{"compound": "Na2PuBr6 (sodium plutonium bromide)", "space_group": "#58", "method": "r²SCAN+rVV10", "nearest neighbours (Pu–Br) [Å]": 2.76, "nearest neighbours (Na–Br) [Å]": 2.90}
{"compound": "LiBaScBr6", "space_group": "P-31c", "method": "r²SCAN+rVV10", "nearest neighbours (Sc–Br) [Å]": 2.65, "nearest neighbours (Li–Br) [Å]": 2.71, "nearest neighbours (Ba–Br) [Å]": 3.20}
{"compound": "Y3Ga4Al2", "space_group": "C2/m", "method": "r2SCAN", "nearest neighbours (Ga–Al) [Å]": 2.44, "nearest neighbours (Ga–Ga) [Å]": 2.44, "nearest neighbours (Y–Ga) [Å]": 3.14}
{"compound": "Ba-Ag-Au-Zn compound BaAgAu2Zn", "space_group": "#119", "method": "r2SCAN", "nearest neighbours (Ag–Au) [Å]": 2.73, "nearest neighbours (Au–Zn) [Å]": 2.73, "nearest neighbours (Ba–Au) [Å]": 3.46}
{"compound": "C11H15NO7S2V", "space_group": "P-1", "method": "r²SCAN+rVV10", "nearest neighbours (H–C) [Å]": 1.08, "nearest neighbours (C–O) [Å]": 1.23, "nearest neighbours (N–C) [Å]": 1.32, "nearest neighbours (O–S) [Å]": 1.54, "nearest neighbours (V–O) [Å]": 1.61}
{"compound": "KCuOsBr6 (potassium copper osmium bromide)", "space_group": "#149", "method": "r²SCAN+rVV10", "nearest neighbours (Os–Br) [Å]": 2.49, "nearest neighbours (Cu–Br) [Å]": 2.59, "nearest neighbours (K–Br) [Å]": 3.21}
{"compound": "InSn2Br5", "space_group": "I4/mcm", "method": "r²SCAN+rVV10", "nearest neighbours (Sn–Br) [Å]": 2.77, "nearest neighbours (In–Br) [Å]": 3.48}
{"compound": "Ba-Pd-Zn compound Ba3Pd2Zn4", "space_group": "#12", "method": "r2SCAN", "nearest neighbours (Pd–Zn) [Å]": 2.58, "nearest neighbours (Ba–Zn) [Å]": 3.42, "nearest neighbours (Ba–Pd) [Å]": 3.45}
{"compound": "Sr2Al3Ge (strontium aluminum germanide)", "space_group": "#25", "method": "r2SCAN", "nearest neighbours (Al–Ge) [Å]": 2.51, "nearest neighbours (Al–Al) [Å]": 2.54, "nearest neighbours (Sr–Al) [Å]": 3.48, "nearest neighbours (Sr–Ge) [Å]": 3.49}
{"compound": "Pb2O3 (lead oxide)", "space_group": "#14", "method": "r2SCAN", "nearest neighbours (Pb–O) [Å]": 2.11}
{"compound": "Ba10TiRu4O20 (barium titanium ruthenium oxide)", "space_group": "#42", "method": "r2SCAN", "nearest neighbours (Ti–O) [Å]": 1.92, "nearest neighbours (Ru–O) [Å]": 2.00, "nearest neighbours (Ba–O) [Å]": 2.70}
{"compound": "Ca-Sc-Ni compound CaSc2Ni2", "space_group": "#127", "method": "r2SCAN", "nearest neighbours (Sc–Ni) [Å]": 2.68, "nearest neighbours (Ca–Ni) [Å]": 2.97}